First-principles data

crystal, method, density [g/cm³], number density [atoms/nm³], mean coordination of the cations
a-Si-Y-Ta-O (cation ratio Si:Y:Ta = 74:21:5), a learned potential, 3.061, 67.933, 4.518